Calculated properties

With DFT (PBE), we obtain for VCr2ReB4 in Imm2 a conventional cell volume of 143.4 Å³ and a number of formula units Z of 2.

With hybrid DFT (HSE06), we obtain for YGa4 in P21/m a unit cell volume (10 atoms) of 198.2 Å³.